DFT results

crystal; symmetry; system; functional; ΔE_sub [eV]
ordered In0.25Al0.75As0.25P0.25Sb0.5; #25; Te_As, 1 out of 4; DFT-PBE; 0.7
Pt3In7; Im-3m; Cd substituting for In (4-fold site), 1 in 28; PET-OMat-S (machine-learned potential); 0.2